First-principles data

Within optB88-vdW, MoSi2-type Cr2Al (at 6 gigapascals) is found to have a computed band gap Eg of 0.00 eV.

VNiZn2 in P4mm was studied in r2SCAN, where its density of states at the Fermi level equals 0.39 per eV per atom.